First-principles data

r2SCAN+rVV10 predicts that Zn3P2S8 (space group P-4n2) has a volume of the unit cell of 545.5 Å³ and a number of formula units Z of 2.

Stillinger-Weber (force field) predicts that Cd6TeS4Se (space group Cm) has a volume of the unit cell of 639.8 Å³, a number of atoms in the cell of 24 and a volume per atom of 26.66 Å³.